Calculated properties

[G0W0@r2SCAN] LaAsO3 [P21/m]: computed E_g^G₀W₀ = 4.73 eV